Computed values

AgHgPd2Te2 (space group P4mm); r²SCAN+rVV10; net magnetisation 0.00 μB per formula unit
elpasolite Rb2KInF6; PBE0; net magnetisation 0.00 μB per formula unit
ZrTi2TaVN5 (space group Imm2); LDA (VWN); net magnetisation 0.49 μB per formula unit
AgAsO3 (space group P-1); r2SCAN; net magnetisation 0.00 μB per formula unit